Simulation summary

When SrMgGe₃ (Cmcm, orthorhombic) is calculated with PET-MAD-S 1.6 (machine-learned potential), the conventional cell volume is 465.7 Å³ and the number of atoms in the cell is 20.